crystal & space group & system & functional & result \\
\hline
LaYGaAl & Amm2 & - & r2SCAN & field gradient Vzz (La) 1.51 ×10²¹ V/m²; field gradient's asymmetry (La) 0.23; quadrupole coupling size (La) 7.54 MHz; highest NQR line (La) 1.61 MHz; field gradient Vzz (Y) -1.99 ×10²¹ V/m²; field gradient's asymmetry (Y) 0.37 \\
3C-SiC & F-43m & La on Si's site & r²SCAN with HSE06 band edges & zero phonon line (hole capture at charge -1) 1.53 eV; relaxation energy (hole capture at charge -1) 0.43 eV; mean phonon energy (hole capture at charge -1) 48 meV; lower bound on the Huang Rhys factor (hole capture at charge -1) 8.9; emission peak if radiative (hole capture at charge -1) 1.10 eV \\
Sr-Cu-Al compound Sr₂CuAl₇ & P-4m2, #115 & - & r2SCAN & states at the Fermi level per eV per atom of its element (Sr 4d) 0.30; states at the Fermi level per eV per atom of its element (Cu 3d) 0.091; states at the Fermi level per eV per atom of its element (Al 3p) 0.22 \\
C₁₃H₁₅CuN₃O₅ & Pc, #7 & - & r²SCAN+rVV10 & formation energy -0.33 eV/atom \\
silver zinc indium oxide AgZn₂InO₄ & I-42m, #121 & - & PET-MAD-S 1.6 (machine-learned potential) & lowest optical phonon at the zone centre (negative if imaginary) 52.09 cm⁻¹ \\
copper niobium oxide CuNbO₃ & C2/m, #12 & native O interstitial (Oᵢ) & r²SCAN with HSE06 band edges & transition level above valence band (-1/-2) 1.01 eV; transition level below conduction band (-1/-2) 1.20 eV \\
Ag-In compound Ag₅In & C2/m, #12 & - & r2SCAN & density of states within about 0.2 eV of the Fermi level 0.280 states/eV per atom \\
Lu5Co3 & P4/ncc & - & r2SCAN & density 10.64 g/cm³; energy above competing phases 77 meV/atom; cohesive energy 4.56 eV/atom; states at Fermi level 0.73 per eV per atom \\